We ran r²SCAN on CrB-type MnB and found that its field gradient Vzz (Mn) is 1.37 ×10²¹ V/m², its field gradient's asymmetry (Mn) is 0.99, its quadrupole coupling size (Mn) is 10.9 MHz, its highest NQR line (Mn) is 2.90 MHz, its field gradient Vzz (B) is 0.09 ×10²¹ V/m² and its field gradient's asymmetry (B) is 0.57.
When triclinic AgZn2Ga8 [P-1] is calculated with r²SCAN, the field gradient Vzz (Ag) is -3.37 ×10²¹ V/m², the field gradient's asymmetry (Ag) is 1, the field gradient Vzz (Zn) is -2.32 ×10²¹ V/m², the field gradient's asymmetry (Zn) is 0.27, the quadrupole coupling size (Zn) is 6.84 MHz and the highest NQR line (Zn) is 2.02 MHz.
We ran r2SCAN+U on orthorhombic YCrGeO5 [Pbam] and found that its field gradient Vzz (Y) is 6.78 ×10²¹ V/m², its field gradient's asymmetry (Y) is 0.83, its field gradient Vzz (Cr) is 1.35 ×10²¹ V/m², its field gradient's asymmetry (Cr) is 0.38, its quadrupole coupling size (Cr) is 4.90 MHz and its highest NQR line (Cr) is 2.51 MHz.
When triclinic C13H11N3O2S [P-1] is calculated with r2SCAN+rVV10, the field gradient Vzz (S) is 8.21 ×10²¹ V/m², the field gradient's asymmetry (S) is 0.09, the quadrupole coupling size (S) is 13.8 MHz and the highest NQR line (S) is 6.90 MHz.